Computed values

## K2PbO3 [P6_3/mcm]
r2SCAN results
elastic constant (C11): 141 GPa
elastic constant (C12): 56.9 GPa
elastic constant (C13): 27.9 GPa
elastic constant (C33): 120 GPa
elastic constant (C44): 21.1 GPa

## C12H32Br2CoO10 [P-1]
r2SCAN+rVV10 results
elastic constant (C11): 29.0 GPa
elastic constant (C12): 8.3 GPa
elastic constant (C13): 12.0 GPa
elastic constant (C22): 26.6 GPa
elastic constant (C23): 9.0 GPa
elastic constant (C33): 27.6 GPa

## Ti4Nb3Sn [P4/mmm]
r2SCAN results
elastic constant (C11): 178 GPa
elastic constant (C12): 89.6 GPa
elastic constant (C13): 107 GPa
elastic constant (C33): 160 GPa
elastic constant (C44): 64.9 GPa
elastic constant (C66): 33.9 GPa

## SrY4Mg5 [P4/mmm]
r2SCAN results
elastic constant (C11): 52.3 GPa
elastic constant (C12): 31.4 GPa
elastic constant (C13): 29.8 GPa
elastic constant (C33): 52.4 GPa
elastic constant (C44): 35.5 GPa
elastic constant (C66): 40.9 GPa

## Ca6Ag5Sn [Immm]
r2SCAN results
elastic constant (C11): 72.7 GPa
elastic constant (C12): 29.3 GPa
elastic constant (C13): 20.3 GPa
elastic constant (C22): 68.8 GPa
elastic constant (C23): 29.3 GPa
elastic constant (C33): 71.2 GPa

## YTa3O9 [P1]
r2SCAN results
elastic constant (C45): -3.5 GPa
elastic constant (C46): -3.4 GPa
elastic constant (C56): 1.1 GPa

## InTeI [P2_1/c]
r2SCAN+rVV10 results
elastic constant (C46): -5.0 GPa

## Ca13Ir2 [P-1]
r2SCAN results
elastic constant (C45): 0.8 GPa
elastic constant (C46): -1.1 GPa
elastic constant (C56): 1.0 GPa

## AsP5 [Cm]
r2SCAN+rVV10 results
elastic constant (C44): 53.5 GPa
elastic constant (C55): 12.7 GPa
elastic constant (C66): 14.0 GPa
elastic constant (C15): 3.4 GPa
elastic constant (C25): 2.3 GPa
elastic constant (C35): 5.9 GPa

## C8H5NO6 [C2/c]
r2SCAN+rVV10 results
elastic constant (C44): 6.1 GPa
elastic constant (C55): 22.0 GPa
elastic constant (C66): 12.4 GPa
elastic constant (C15): -18.1 GPa
elastic constant (C25): -2.0 GPa
elastic constant (C35): -10.7 GPa

## MgRhCuSn [F-43m]
r2SCAN results
elastic constant (C11): 146 GPa
elastic constant (C12): 120 GPa
elastic constant (C44): 76.0 GPa

## Y5In [Cmmm]
r2SCAN results
elastic constant (C11): 65.0 GPa
elastic constant (C12): 34.1 GPa
elastic constant (C13): 33.0 GPa
elastic constant (C22): 75.4 GPa
elastic constant (C23): 31.9 GPa
elastic constant (C33): 68.0 GPa

## ZnCoTi(PO4)3 [R3c]
r2SCAN+U results
elastic constant (C11): 255 GPa
elastic constant (C12): 119 GPa
elastic constant (C13): 93.0 GPa
elastic constant (C33): 213 GPa
elastic constant (C44): 35.0 GPa
elastic constant (C14): -3.8 GPa

## CuMnIn4S8 [R3m]
r2SCAN results
elastic constant (C11): 125 GPa
elastic constant (C12): 60.1 GPa
elastic constant (C13): 47.6 GPa
elastic constant (C33): 124 GPa
elastic constant (C44): 19.4 GPa
elastic constant (C14): 14.1 GPa

## CoIr5 [Amm2]
r2SCAN results
elastic constant (C44): 168 GPa
elastic constant (C55): 92.0 GPa
elastic constant (C66): 107 GPa

## Zr2Ga2Al [C2/m]
r2SCAN results
elastic constant (C11): 218 GPa
elastic constant (C12): 91.8 GPa
elastic constant (C13): 50.8 GPa
elastic constant (C22): 182 GPa
elastic constant (C23): 89.8 GPa
elastic constant (C33): 214 GPa

## NiPtCuAl [F-43m]
r2SCAN results
remark: elastically unstable
elastic constant (C11): 141 GPa
elastic constant (C12): 223 GPa
elastic constant (C44): 107 GPa

## Sc3MgPd4 [R-3m]
r2SCAN results
elastic constant (C11): 172 GPa
elastic constant (C12): 89.4 GPa
elastic constant (C13): 83.7 GPa
elastic constant (C33): 177 GPa
elastic constant (C44): 31.3 GPa
elastic constant (C14): -6.6 GPa

## orthorhombic ZnCl2
r2SCAN+rVV10 and r2SCAN results
elastic constant (C44): 9.9 GPa
elastic constant (C55): 6.5 GPa
elastic constant (C66): 11.0 GPa

## sanguite (KCuCl3) [P2_1/c]
r2SCAN+rVV10 results
elastic constant (C44): 11.0 GPa
elastic constant (C55): 8.9 GPa
elastic constant (C66): 8.8 GPa
elastic constant (C15): -1.1 GPa
elastic constant (C25): 0.5 GPa
elastic constant (C35): -5.4 GPa

## LaCdTl [P6_3/mmc]
r2SCAN results
elastic constant (C11): 117 GPa
elastic constant (C12): 34.8 GPa
elastic constant (C13): 37.4 GPa
elastic constant (C33): 56.7 GPa
elastic constant (C44): 37.2 GPa

## β-RuP4 [P-1]
r2SCAN results
elastic constant (C44): 144 GPa
elastic constant (C55): 144 GPa
elastic constant (C66): 140 GPa
elastic constant (C14): -7.6 GPa
elastic constant (C15): -1.3 GPa
elastic constant (C16): -0.7 GPa

## K2PO3F [Pnma]
r2SCAN results
elastic constant (C44): 14.3 GPa
elastic constant (C55): 16.2 GPa
elastic constant (C66): 8.4 GPa

## HfZrAsP [P6_3mc]
r2SCAN results
elastic constant (C11): 216 GPa
elastic constant (C12): 90.4 GPa
elastic constant (C13): 99.2 GPa
elastic constant (C33): 250 GPa
elastic constant (C44): 127 GPa